compound  space group  case  theory  conduction band minimum below the vacuum level [eV]
InAl2P2Sb  Imm2  (100) surface, 12.3 Å film  r2SCAN+D3(BJ)-ATM  4.20